Computed values

| Crystal | Symmetry | Theory | Result |
|---|---|---|---|
| W₂CrMn | #225 | SevenNet-l3i5 (machine-learned potential) | unit-cell volume (Z = 4) 212.6 Å³; volume per atom 13.28 Å³ |
| α-BaZrP2O8 | C2/m | LDA | unit cell volume (Z = 2) 346.0 Å³ |
| CuBe₃CoO₅ | #160 | r2SCAN+U | cell volume (hexagonal axes, 30 atoms) 240.3 Å³; volume per atom 8.010 Å³ |
| CsCuO2 | Cmcm | r2SCAN+rVV10 | unit-cell volume 326.2 Å³; number of atoms in the cell 16 |
| Ba₂TiSnO₆ | #225 | r2SCAN | unit cell volume (40 atoms) 536.1 Å³ |
| KCaHfNbO₆ | #216 | PBEsol | unit cell volume (40 atoms) 523.8 Å³ |
| SrSn₂Te₃ | #164 | rSCAN | conventional cell volume 207.4 Å³; number of atoms in the cell 6 |
| Cd₂HgS₃ | #156 | PET-OMAD-S (machine-learned potential) | unit-cell volume (6 atoms) 149.5 Å³; volume per atom 24.92 Å³ |
| PbCdTeSe | #160 | HSE06+D3 | volume of the unit cell (hexagonal axes, Z = 3) 323.8 Å³ |
| Pt2CdSb | Fm-3m | r2SCAN+rVV10 | unit cell volume 287.7 Å³; number of formula units Z 4; volume per atom 17.98 Å³ |
| ordered Sn₀.₅Si₀.₅C | #156 | PBE | conventional cell volume (12 atoms) 160.6 Å³ |
| zinc-blende ZnS | F-43m | Stillinger-Weber (force field) | conventional cell volume 158.0 Å³; number of formula units Z 4; volume per atom 19.75 Å³ |
| Bi5Pd2Ge3Sb5O30 | P312 | r2SCAN+rVV10 | volume of the unit cell 576.0 Å³; number of atoms in the cell 45 |
| NdNiAl | Pnma | r2SCAN | unit cell volume (Z = 4) 230.6 Å³; volume per atom 19.22 Å³ |
| ZnGa2GeO6 | P-6m2 | PBEsol | unit cell volume 108.1 Å³; number of atoms in the cell 10 |
| Sc₄MgZnGa₂ | #123 | r2SCAN | unit cell volume 155.1 Å³; number of formula units Z 1 |